Calculated properties

According to r²SCAN, interstitial Ni in ZrMoN [P4/nmm] has an E_bind (single Ni interstitial) of -5.02 eV, a change in cell volume induced by one extra nickel atom of 15.1 Å^3 and a ΔM_tot of the cell on adding one Ni atom of 0.00 μ_B.